According to r2SCAN, Ba₂Y₂O₅ (C2/m) has an rms vibrational amplitude of O in the a direction at 298 K of 0.089 angstrom, a √⟨u_b²⟩ of O at 298 K of 0.093 angstrom and a u_rms,∥c(O, 298 K) of 0.090 angstrom.
According to r2SCAN, MgNi₂P (Pnma) has an rms vibrational amplitude of Mg in the a direction at 298 K of 0.084 angstrom, a √⟨u_b²⟩ of Mg at 298 K of 0.099 angstrom, a u_rms,∥c(Mg, 298 K) of 0.083 angstrom, an rms vibrational amplitude of Ni in the a direction at 298 K of 0.081 angstrom, a √⟨u_b²⟩ of Ni at 298 K of 0.066 angstrom and a u_rms,∥c(Ni, 298 K) of 0.089 angstrom.
According to r2SCAN, TbRhO₃ (Pnma) has an rms vibrational amplitude of Tb in the a direction at 298 K of 0.059 angstrom, a √⟨u_b²⟩ of Tb at 298 K of 0.072 angstrom, a u_rms,∥c(Tb, 298 K) of 0.067 angstrom, an rms vibrational amplitude of Rh in the a direction at 298 K of 0.051 angstrom, a √⟨u_b²⟩ of Rh at 298 K of 0.054 angstrom and a u_rms,∥c(Rh, 298 K) of 0.055 angstrom.
According to r2SCAN, CaIrO4 (P21) has an rms vibrational amplitude of O in the a direction at 298 K of 0.081 angstrom, a √⟨u_b²⟩ of O at 298 K of 0.088 angstrom and a u_rms,∥c(O, 298 K) of 0.086 angstrom.
According to r2SCAN+U, beta-CrPO₄ (Cmcm) has an rms vibrational amplitude of Cr in the a direction at 298 K of 0.057 angstrom, a √⟨u_b²⟩ of Cr at 298 K of 0.058 angstrom, a u_rms,∥c(Cr, 298 K) of 0.056 angstrom, an rms vibrational amplitude of P in the a direction at 298 K of 0.051 angstrom, a √⟨u_b²⟩ of P at 298 K of 0.054 angstrom and a u_rms,∥c(P, 298 K) of 0.061 angstrom.
At the r2SCAN level, Cs₂NaGaF₆ (R3̄m) shows a u_rms,∥c(Cs, 298 K) of 0.131 angstrom, a u_rms of Cs perpendicular to c at 298 K of 0.120 angstrom, a u_rms,∥c(Na, 298 K) of 0.108 angstrom, a u_rms of Na perpendicular to c at 298 K of 0.117 angstrom, a u_rms,∥c(Ga, 298 K) of 0.091 angstrom and a u_rms of Ga perpendicular to c at 298 K of 0.094 angstrom.
At the r2SCAN+U level, ZnCo(PO4)(OH) (P-1) shows an rms vibrational amplitude of Zn in the a direction at 298 K of 0.102 angstrom, a √⟨u_b²⟩ of Zn at 298 K of 0.092 angstrom, a u_rms,∥c(Zn, 298 K) of 0.108 angstrom, an rms vibrational amplitude of Co in the a direction at 298 K of 0.085 angstrom, a √⟨u_b²⟩ of Co at 298 K of 0.072 angstrom and a u_rms,∥c(Co, 298 K) of 0.103 angstrom.
According to r2SCAN+rVV10, CsLa₂CuTeS₃ (Cmcm) has an rms vibrational amplitude of Cu in the a direction at 298 K of 0.206 angstrom, a √⟨u_b²⟩ of Cu at 298 K of 0.134 angstrom, a u_rms,∥c(Cu, 298 K) of 0.103 angstrom, an rms vibrational amplitude of Te in the a direction at 298 K of 0.091 angstrom, a √⟨u_b²⟩ of Te at 298 K of 0.099 angstrom and a u_rms,∥c(Te, 298 K) of 0.138 angstrom.
At the r2SCAN+rVV10 level, AgIn₂AsSe₂ (I4̄m2) shows a u_rms,∥c(Se, 298 K) of 0.125 angstrom and a u_rms of Se perpendicular to c at 298 K of 0.148 angstrom.
According to r2SCAN, Ba₃Nb₁₆O₂₃ (Cmmm) has an rms vibrational amplitude of Ba in the a direction at 298 K of 0.082 angstrom, a √⟨u_b²⟩ of Ba at 298 K of 0.082 angstrom, a u_rms,∥c(Ba, 298 K) of 0.081 angstrom, an rms vibrational amplitude of Nb in the a direction at 298 K of 0.055 angstrom, a √⟨u_b²⟩ of Nb at 298 K of 0.054 angstrom and a u_rms,∥c(Nb, 298 K) of 0.050 angstrom.
According to r2SCAN, ordered Mg₀.₂₅Cd₀.₇₅O (Pmmm) has an rms vibrational amplitude of O in the a direction at 298 K of 0.086 angstrom, a √⟨u_b²⟩ of O at 298 K of 0.105 angstrom and a u_rms,∥c(O, 298 K) of 0.084 angstrom.
According to r2SCAN, Na₃Al(HPO₄)(PO₄)(OH) (C2/m) has an rms vibrational amplitude of O in the a direction at 298 K of 0.097 angstrom, a √⟨u_b²⟩ of O at 298 K of 0.100 angstrom and a u_rms,∥c(O, 298 K) of 0.102 angstrom.